When RbLiTiO3 [Cmcm] is calculated with r2SCAN meta-GGA, the volume of the conventional unit cell (24 atoms) is 316.6 Å³.